Calculated properties

compound & space group & method & remark & average ε∞ \\
\hline
orthorhombic La4Se3O4 & Amm2 & PBEsol & doubtful: the k-mesh, or the interpolation on it, may be too coarse & 10.40 \\